Simulation summary

compound  space group  method  result
La3PdZn2  P4/mmm  r2SCAN  interband ε2 (3 eV) 8.7; interband ε2 (5 eV) 9.0
Sr3Ge4  Immm, no. 71  r2SCAN  interband ε2 (0.5 eV) 21; interband ε2 (0.75 eV) 25; interband ε2 (1 eV) 17; interband ε2 (1.25 eV) 9.2; interband ε2 (1.5 eV) 6.2; interband ε2 (2 eV) 7.4